With r2SCAN, we obtain for the Cr-Fe-Al compound Cr2FeAl (No. 71) a log moment slope with log volume of 1.99 and a hydrostatic bulk modulus of 122 GPa.
With r2SCAN, we obtain for Cu2Cr3TiSe8 (copper chromium titanium selenide) (No. 166) a states at the Fermi level per eV per atom of its element (Cu 3d) of 0.35, a states at the Fermi level per eV per atom of its element (Cr 3d) of 0.20, a states at the Fermi level per eV per atom of its element (Ti 3d) of 0.26 and a states at the Fermi level per eV per atom of its element (Se 4p) of 0.33.
Calculations on Si(110)/NiSi2(110) heterointerface with C atoms occupying Si sites (at a coverage of 0.8 × 10¹⁴ atoms cm⁻²) with r2SCAN (remark: another sort of site lies lower; an idealized interface; this method failed its lab check) yield a segregation energy (from the interior of Si) of -0.32 eV, a segregation energy (from the interior of NiSi2) of -2.77 eV and a shift of the electron barrier (doped less clean) of 0.02 eV.
Calculations on Sc2Cu2Al2InSn (Cmmm) with HSE06 yield a formation energy of -0.36 eV/atom.
Calculations on Hf2N2S (No. 71) with HSE06 yield a calculated band gap of 3.20 eV.
With r2SCAN, we obtain for the (110) facet of Sn-Au compound SnAu (No. 221) (12.3 Å thin film) a mean distance to the nearest neighbour of 2.958 Å, a distance between the film's outermost nuclei of 9.920 Å and a shortest distance between two atoms of 2.947 Å.
Calculations on interstitial Mo in 3R-MoSe2 (R3m) with DD-RSH-CAM (remark: further charges may be stable) yield a transition level above valence band (+1/0) of 1.15 eV and a transition level below conduction band (+1/0) of 0.23 eV.
Calculations on the V-Ni-Pd compound VNi3Pd12 (No. 123) with r2SCAN + spin-orbit coupling yield an orbital moments (spins along c, V) of -0.002 μB and an orbital moments (spins along a, V) of 0.003 μB.
Calculations on Zn3ScGaO6 (zinc scandium gallium oxide) (No. 160) with r2SCAN yield a volume of 11.5 Å³/atom.
Calculations on the Ti-Cr-Rh compound Ti2CrRh (No. 123) with r2SCAN + spin-orbit coupling yield an orbital moments (spins along c, Ti) of -0.009 μB, an orbital moments (spins along c, Rh) of 0.008 μB, an orbital moments (spins along a, Ti) of -0.004 μB and an orbital moments (spins along a, Rh) of 0.008 μB.
With r2SCAN, we obtain for the Sr-Pd-Zn-Ga compound SrPdZn2Ga (No. 44) a volume of 20.1 Å³/atom.
Calculations on the Ti-Pd-Au-Al compound TiPdAuAl (No. 216) with r2SCAN (remark: metallic, and in good metals electrons carry most of the heat) yield a bulk over shear modulus of 6.31, a longitudinal sound speed of 4.47 km/s, a transverse sound speed of 1.62 km/s, a mean sound speed of 1.84 km/s, a Debye temperature of 218 K and a minimum lattice thermal conductivity of 0.68 W/(m K).
Calculations on Ba2CaZn3O3S3 (No. 146) with PBEsol yield a longitudinal speed of sound in a polycrystal of 4.665 km/s, a transverse speed of sound in a polycrystal of 2.441 km/s and an elastic Debye temperature of 302.9 K.
Calculations on the Ti-Fe-Rh compound Ti4Fe3Rh (No. 123) with r2SCAN yield a density of 7.07 g/cm³.
Calculations on the Sc-Mg-Pd compound Sc3Mg2Pd2 (No. 12) with r2SCAN yield a states at the Fermi level of 0.72 per eV per atom.
With r2SCAN, we obtain for the La-Ag-Au compound La2Ag2Au (No. 38) a resistivity times mean free path along worst axis of 17.6 ×10⁻¹⁶ Ω m².
With r2SCAN, we obtain for the (001) facet of Ta5Cr2C5 (tantalum chromium carbide) (No. 139) a surface energy of 1.72 J/m2.
With r2SCAN+U, we obtain for SrCrO(AsO4) (No. 15) a quadrupole coupling size (Cr) of 56.6 MHz, a highest NQR line (Cr) of 28.4 MHz, a field gradient Vzz (As) of 1.56 ×10²¹ V/m², a field gradient's asymmetry (As) of 0.46, a quadrupole coupling size (As) of 11.7 MHz and a highest NQR line (As) of 6.06 MHz.
With r2SCAN+rVV10, we obtain for AgSb2TeSe3 (No. 166) a states at the Fermi level per eV per atom of its element (Ag 4d) of 0.13, a states at the Fermi level per eV per atom of its element (Sb 5s) of 0.25, a states at the Fermi level per eV per atom of its element (Sb 5p) of 0.033, a states at the Fermi level per eV per atom of its element (Te 5s) of 0.006, a states at the Fermi level per eV per atom of its element (Te 5p) of 0.77 and a states at the Fermi level per eV per atom of its element (Se 4p) of 0.47.
Calculations on Bi2MoO6(120) [Pca2_1] covered by TlF(100) [Pbcm] with r2SCAN+rVV10 yield a work of separation of 0.28 J/m², a shortest distance across of 2.81 Å and an interface dipole of -0.33 eV.
With vdW-DF2, we obtain for the Co-Rh compound Co4Rh (No. 87) (under an applied pressure of 16 GPa) a net magnetic moment of 1.48 μB/atom.
With r2SCAN, we obtain for Na2Sc2TcO6 (sodium scandium technetium oxide) (No. 12) an electron density of states mass of 8.3 m_e, an effective density of conduction states at 300 K of 6e+20 per cm³, a distance to the next conduction band of its spin of 0.04 eV, a hole mass of 9.8 m_e, a hole density of states mass of 14 m_e and an effective density of valence states at 300 K of 1.4e+21 per cm³.
With r2SCAN, we obtain for Au4SiP8 (I41/a) a r2SCAN gap without the coupling of 0.84 eV.
With r2SCAN, we obtain for BaZnSnSi2 (barium zinc tin silicide) (No. 119) a formation energy of -0.16 eV/atom.